Computed values

formula & space group & case & theory & result \\
\hline
yttrium niobate & I4$_{1}$/amd & +4.5% shear, axes [100] and [001] & r²SCAN & average distance from each atom to its closest neighbor 1.910 Å; d$_{min}$(O–first shell) 1.826 Å; maximum first-shell bond length around oxygen 1.859 Å \\
tantalum disilicide & Fddd & +2.25% shear, axes [100] and [001] & r²SCAN & average distance from each atom to its closest neighbor 2.528 Å; d$_{min}$(Ta–first shell) 2.591 Å; maximum first-shell bond length around tantalum 3.288 Å \\
Fe$_{2}$AlB$_{2}$ MAB phase & - & +1.8% shear, axes [100] and [001] & PBEsol & average distance from each atom to its closest neighbor 1.990 Å; d$_{min}$(B–first shell) 1.743 Å; maximum first-shell bond length around boron 1.743 Å \\
ordered Pt$_{2}$CuSe$_{1.5}$S$_{1.5}$ & P3m1 & keeping the Pt$_{4}$Ag$_{2}$Se$_{3}$S$_{3}$ lattice & r²SCAN & average distance from each atom to its closest neighbor 2.437 Å; mean distance between the copper site and the 6 closest atoms 2.867 Å \\
PtCoO$_{2}$ delafossite & - & +3% (10$\bar{1}$0) biaxial strain, out-of-plane dimension fixed & r²SCAN & average distance from each atom to its closest neighbor 1.954 Å; d$_{min}$(Co–first shell) 1.919 Å; maximum first-shell bond length around cobalt 1.937 Å \\
Sc$_{8}$Mn$_{3}$SnN$_{2}$ & Amm2 & keeping the Sc$_{8}$SnGe$_{3}$N$_{2}$ lattice & r²SCAN & average distance from each atom to its closest neighbor 2.374 Å; mean distance between the manganese site and the 9 closest atoms 2.995 Å \\
Rh$_{5}$Ge$_{3}$ & - & (100) slab, ca. 14 Å thick, outermost rhodium exchanged for platinum & PBEsol & average distance from each atom to its closest neighbor 2.446 Å; thickness excluding van der Waals radii 12.22 Å; nearest-neighbour separation between a substitutional atom and the host film 2.433 Å \\
tetragonal strontium hafnate & I4/mcm & +4.5% (100) biaxial strain, out-of-plane dimension fixed & r²SCAN & average distance from each atom to its closest neighbor 2.246 Å; d$_{min}$(Hf–first shell) 2.105 Å; maximum first-shell bond length around hafnium 2.167 Å \\
Au9In4 & P-43m & +3% biaxial strain in the (001) plane, other dimensions held & r²SCAN & average distance from each atom to its closest neighbor 2.846 Å; d$_{min}$(In–first shell) 2.803 Å; maximum first-shell bond length around indium 3.338 Å \\
HfNiSi$_{3}$ & P2/m & +1.6% (100) biaxial strain, out-of-plane dimension fixed & r²SCAN & average distance from each atom to its closest neighbor 2.337 Å; d$_{min}$(Ni–first shell) 2.174 Å; maximum first-shell bond length around nickel 2.248 Å \\
strontium thioaluminate & I422 & +1.6% (110) biaxial strain, out-of-plane dimension fixed & r²SCAN & average distance from each atom to its closest neighbor 2.402 Å; d$_{min}$(Sr–first shell) 3.199 Å; maximum first-shell bond length around strontium 3.223 Å \\
ordered SnS$_{0.25}$Se$_{0.5}$Te$_{0.25}$ & P4/mmm & keeping the Pb$_{4}$SSe$_{2}$Te lattice & PBEsol & average distance from each atom to its closest neighbor 2.981 Å; mean distance between the tin site and the 6 closest atoms 3.076 Å \\
VW3O8 & Immm & -3.6% uniaxial strain along [001], other dimensions held & r²SCAN & average distance from each atom to its closest neighbor 1.928 Å; d$_{min}$(W–first shell) 1.948 Å; maximum first-shell bond length around tungsten 2.049 Å \\
Ir$_{3}$Ni & - & (100) slab, ca. 8 Å thick, outermost iridium exchanged for platinum & PBEsol & average distance from each atom to its closest neighbor 2.595 Å; thickness excluding van der Waals radii 5.609 Å; nearest-neighbour separation between a substitutional atom and the host film 2.627 Å \\
NbCr$_{6}$Mo & P4/mmm & +2.25% shear, axes [100] and [001] & r²SCAN & average distance from each atom to its closest neighbor 2.509 Å; d$_{min}$(Mo–first shell) 2.510 Å; maximum first-shell bond length around molybdenum 2.549 Å \\
LaCoZn & P-62m & on the lattice of LaIrZn & r²SCAN & average distance from each atom to its closest neighbor 2.799 Å; Co-site bond distance averaged over the first neighbor shell 2.874 Å \\
Mn3CdN & Pm-3m & on the lattice of Mn3ZnN & r²SCAN & average distance from each atom to its closest neighbor 2.142 Å; mean distance between the cadmium site and the 12 closest atoms 2.797 Å \\
Nb$_{4}$VC$_{4}$ & I4/m & keeping the Nb$_{4}$ZrC$_{4}$ lattice & r²SCAN & average distance from each atom to its closest neighbor 2.121 Å; mean distance between the vanadium site and the 4 closest atoms 2.225 Å \\
RuSnSe & P21/c & (001) surface, 8.8 Å film & r²SCAN & average distance from each atom to its closest neighbor 2.460 Å; slab thickness d between the centres of the outermost atoms 7.062 Å; shortest interatomic distance 2.360 Å \\
cobalt(II) telluride & P4/nmm & freestanding sheet, 1-layer & r2SCAN+rVV10 & average distance from each atom to its closest neighbor 2.457 Å; thickness excluding van der Waals radii 3.240 Å; unit-cell parameter a 3.694 Å \\
Ta$_{2}$FeMo$_{2}$Ni & C2/m & - & r²SCAN & average distance from each atom to its closest neighbor 2.614 Å; unit-cell parameter a 8.513 Å; cell parameter along the b axis 4.954 Å; unit-cell parameter c 5.025 Å; cell angle beta (conventional cell) 123.6 deg; average distance from Fe to its 6 nearest neighbors 2.479 Å \\
(11$\bar{2}$0) NaAcTe$_{2}$ surface & R$\bar{3}$m & 9.4 Å slab & HSE06 & average distance from each atom to its closest neighbor 3.160 Å; slab thickness d between the centres of the outermost atoms 7.314 Å; shortest interatomic distance 3.114 Å \\
CsAcSe$_{2}$ & P6$_{3}$/mmc & +1.6% (11$\bar{2}$0) biaxial strain, out-of-plane dimension fixed & r²SCAN & average distance from each atom to its closest neighbor 3.305 Å; d$_{min}$(Cs–first shell) 3.747 Å; maximum first-shell bond length around cesium 3.759 Å \\
(100) Sc$_{5}$NO$_{5}$ surface & C2/m & 4.7 Å slab & r²SCAN & average distance from each atom to its closest neighbor 2.115 Å; slab thickness d between the centres of the outermost atoms 3.155 Å; shortest interatomic distance 2.088 Å \\
CaPd$_{3}$ZnAl & P2/m & keeping the CaNi$_{3}$ZnAl lattice & r²SCAN & average distance from each atom to its closest neighbor 2.473 Å; Pd-site bond distance averaged over the first neighbor shell 2.664 Å \\
Nb$_{3}$Ni$_{4}$ & I4/mmm & +1.5% (110) biaxial strain, out-of-plane dimension fixed & r²SCAN & average distance from each atom to its closest neighbor 2.589 Å; d$_{min}$(Nb–first shell) 2.586 Å; maximum first-shell bond length around niobium 3.198 Å \\
In$_{2}$Al$_{4}$As$_{3}$Bi$_{3}$ & P3m1 & keeping the In$_{2}$Al$_{4}$As$_{3}$Sb$_{3}$ lattice & r²SCAN & average distance from each atom to its closest neighbor 2.586 Å; mean distance between the bismuth site and the 4 closest atoms 2.699 Å \\
V2MnPd9 & P4/mmm & on the lattice of Nb2MnPd9 & r²SCAN & average distance from each atom to its closest neighbor 2.728 Å; mean distance between the vanadium site and the 12 closest atoms 2.765 Å \\
Zr$_{3}$TaN & Pm$\bar{3}$m & keeping the Ti$_{3}$TaN lattice & r²SCAN & average distance from each atom to its closest neighbor 2.254 Å; mean distance between the zirconium site and the 2 closest atoms 2.081 Å \\
TiV$_{2}$C$_{2}$ & - & (11$\bar{2}$0) slab, slab thickness of about 7 Å, indexed in the ordered cell, Ti atoms nearest the surface replaced with Mo & PBEsol & average distance from each atom to its closest neighbor 1.975 Å; thickness excluding van der Waals radii 5.983 Å; nearest-neighbour separation between a substitutional atom and the host film 2.016 Å \\
Al$_{5}$NP$_{3}$As & R3m & keeping the Ga$_{5}$NP$_{3}$As lattice & r²SCAN & average distance from each atom to its closest neighbor 2.237 Å; Al-site bond distance averaged over the first neighbor shell 2.299 Å \\
ordered Sc$_{2}$P$_{0.5}$As$_{0.5}$Bi & P2/m & +5.4% shear, axes [010] and [001] & r²SCAN & average distance from each atom to its closest neighbor 2.751 Å; d$_{min}$(P–first shell) 2.679 Å; maximum first-shell bond length around phosphorus 2.731 Å \\